DFT results

With r²SCAN+rVV10, we obtain for rock-salt KBr in Fm-3m a highest AO figure of merit for longitudinal acoustic waves of 8.95 10⁻¹⁵ s³/kg, a maximum Brillouin figure of merit n⁷p²/(ρv) of 129.2 10⁻⁹ m² s/kg, a pressure coefficient of the mean refractive index of 20.66 10⁻³ per GPa and a maximum stress-optic coefficient of 9.50 per TPa.